Computed values

| compound | space group | method | result |
|---|---|---|---|
| Ti2WSi2Ge4 | C2 | PBEsol | volume of the unit cell 263.9 Å³; number of atoms in the cell 18 |
| SrCaTiZrO6 | F-43m | rigid-ion Morse (force field) | volume of the unit cell (40 atoms) 516.0 Å³; volume per atom 12.90 Å³ |